Calculated properties

anorthite (CaAl2Si2O8) (P-1), n-type carriers | r²SCAN+SOC | (S²σ/τ)_max at room temperature: 2.9 ×10¹⁰ W/(m K² s) | (S²σ/τ)_max at T = 600 K: 7.9 ×10¹⁰ W/(m K² s) | (S²σ/τ)_max at T = 900 K: 15 ×10¹⁰ W/(m K² s)
orthorhombic SiAs2, n-type carriers | r²SCAN+SOC | peak relaxation-time-normalized power factor at room temperature with S at least 100 μV K⁻¹ in absolute value: 12 ×10¹⁰ W/(m K² s)
β-CdC2O4, n-type carriers | HSE06+SOC | (S²σ/τ)_max at room temperature: 15 ×10¹⁰ W/(m K² s) | (S²σ/τ)_max at T = 600 K: 29 ×10¹⁰ W/(m K² s) | (S²σ/τ)_max at T = 900 K: 33 ×10¹⁰ W/(m K² s)
BeGeSb2 (I-42d), p-type carriers | HSE06+SOC | (S²σ/τ)_max at room temperature: 4.6 ×10¹⁰ W/(m K² s) | (S²σ/τ)_max at T = 600 K: 15 ×10¹⁰ W/(m K² s) | (S²σ/τ)_max at T = 900 K: 33 ×10¹⁰ W/(m K² s)
ordered SrSe0.5S0.5 (P4/mmm), p-type carriers | r²SCAN+SOC | peak relaxation-time-normalized power factor at 600 K with S at least 100 μV K⁻¹ in absolute value: 23 ×10¹⁰ W/(m K² s)
ordered GaSb0.125As0.875 (F-43m), n-type carriers | HSE06+SOC | peak relaxation-time-normalized power factor at room temperature with S at least 100 μV K⁻¹ in absolute value: 0.95 ×10¹⁰ W/(m K² s) | peak relaxation-time-normalized power factor at 600 K with S at least 100 μV K⁻¹ in absolute value: 2.6 ×10¹⁰ W/(m K² s)
MgS (R3m), p-type carriers | r²SCAN+SOC | (S²σ/τ)_max at room temperature: 13 ×10¹⁰ W/(m K² s) | (S²σ/τ)_max at T = 600 K: 35 ×10¹⁰ W/(m K² s) | (S²σ/τ)_max at T = 900 K: 55 ×10¹⁰ W/(m K² s)
Ba2Ti6O11N2 (Cm), p-type carriers | HSE06+SOC | (S²σ/τ)_max at room temperature: 15 ×10¹⁰ W/(m K² s) | (S²σ/τ)_max at T = 600 K: 19 ×10¹⁰ W/(m K² s) | (S²σ/τ)_max at T = 900 K: 23 ×10¹⁰ W/(m K² s)
hexagonal YGaO3 (P6_3cm), p-type carriers | r²SCAN+SOC | (S²σ/τ)_max at room temperature: 28 ×10¹⁰ W/(m K² s)
ZnGa2Se4 (P-42m), p-type carriers | r²SCAN+SOC | peak relaxation-time-normalized power factor at room temperature with S at least 100 μV K⁻¹ in absolute value: 14 ×10¹⁰ W/(m K² s)
AgF (P63/mmc), electrons | HSE06+SOC | (S²σ/τ)_max at room temperature: 2.8 ×10¹⁰ W/(m K² s) | (S²σ/τ)_max at T = 600 K: 7.8 ×10¹⁰ W/(m K² s) | (S²σ/τ)_max at T = 900 K: 14 ×10¹⁰ W/(m K² s)
CaCl2·6H2O (P321), electrons | r²SCAN+SOC | (S²σ/τ)_max at room temperature: 2.8 ×10¹⁰ W/(m K² s) | (S²σ/τ)_max at T = 600 K: 7.8 ×10¹⁰ W/(m K² s) | (S²σ/τ)_max at T = 900 K: 14 ×10¹⁰ W/(m K² s)